## IrMo2 [Cmcm]
DFT (PBEsol) results
cell volume (12 atoms): 178.4 Å³

## Zn2PdTa [P4/mmm]
r2SCAN+SOC results
cell volume (Z = 1): 59.34 Å³